Simulation summary

crystal & symmetry & functional & result \\
\hline
BiSe & R3m & LDA & cell volume (hexagonal axes) 832.2 Å³; number of atoms in the cell 30 \\
Ca$_{12}$OsV$_{7}$O$_{32}$ & P1 & r²SCAN & cell volume 658.8 Å³; number of atoms in the cell 52 \\